PET-OMAD-S (machine-learned potential) gives ZrTaN2 in Pmma a cell volume of 88.07 Å³ and a number of atoms in the cell of 8.
PET-OMAD-S (machine-learned potential) gives SRO in Cmcm a cell volume (20 atoms) of 236.7 Å³ and a volume per atom of 11.84 Å³.
PET-OMat-S (machine-learned potential) gives NbNi3 in Pm-3m a cell volume of 50.03 Å³, a number of atoms in the cell of 4 and a volume per atom of 12.51 Å³.
DFT (PBEsol) gives LiMgGaH6 in C2 a cell volume of 365.0 Å³ and a number of atoms in the cell of 36.
DFT (r2SCAN) predicts that Ga₃RhSc in Pm3̄m has a cell volume (15 atoms) of 240.6 Å³.
PET-OMat-S (machine-learned potential) predicts that NiRhRu₂ in P3m1 has a cell volume (Z = 1) of 52.95 Å³ and a volume per atom of 13.24 Å³.
r2SCAN+rVV10 predicts that CNbO₄ in P4₂/mnm has a cell volume of 319.0 Å³ and a number of atoms in the cell of 24.
DFT (r2SCAN) predicts that Mg₂Rh₃Si in R3̄m has a cell volume (hexagonal axes, 18 atoms) of 274.3 Å³.
RPBE predicts that AsI3 in R-3 (remark: it relaxed far from the starting structure) has a cell volume (hexagonal axes, 24 atoms) of 1897 Å³.
DFT (r2SCAN) gives Na₆SbSn in P3̄m1 a cell volume (Z = 2) of 481.0 Å³.
r2SCAN+rVV10 predicts that Ge₄Os₃Ru in R3 has a cell volume (hexagonal axes, Z = 3) of 347.3 Å³.
DFT-LDA gives CuGeSiTa in P4/nmm a cell volume (8 atoms) of 112.8 Å³ and a volume per atom of 14.10 Å³.
SevenNet-0+D3(BJ) (machine-learned potential) predicts that Al₂AsO₈Sb in P222 has a cell volume of 179.2 Å³ and a number of atoms in the cell of 12.
rev-vdW-DF2 predicts that chalcopyrite silver aluminum diselenide in I4̄2d has a cell volume (Z = 4) of 396.2 Å³.
DFT (r2SCAN) predicts that Au₃Cs₄ in I4̄3d has a cell volume (Z = 4) of 1262 Å³.
GFN1-xTB (tight binding) gives Se₈TiZr₃ in Cmmm a cell volume (24 atoms) of 585.0 Å³.
DFT (PBEsol) predicts that YAlS3 in Imma has a cell volume of 388.3 Å³ and a number of formula units Z of 4.
DFT (PBE) gives Mg₃O₄Zn in Pm3̄m a cell volume of 78.00 Å³, a number of formula units Z of 1 and a volume per atom of 9.750 Å³.
DFT (PBEsol) predicts that BaHf₂O₆Pb in Amm2 has a cell volume (Z = 2) of 283.1 Å³.
DFT (PBEsol) gives Al₃As₂CuS₂ in P4̄m2 a cell volume (8 atoms) of 163.2 Å³.
LAK predicts that BaAl2HfO6 in P4/mmm has a cell volume of 106.0 Å³ and a number of formula units Z of 1.
DFT (PBEsol) predicts that antiperovskite Sc3InB in Pm-3m has a cell volume of 99.63 Å³ and a number of atoms in the cell of 5.
DFT (r2SCAN) gives Co₂RuV in P4/mmm a cell volume of 46.09 Å³ and a number of atoms in the cell of 4.
DFT (r2SCAN) predicts that Hf2Pt2AlBi in I-42d has a cell volume (24 atoms) of 505.0 Å³.